Calculated properties

## tetragonal CrCu5 (P4/mmm), in the CrNi5 lattice
PBEsol+DMFT results
linear specific heat coefficient γ: 11.418 mJ/(mol K²)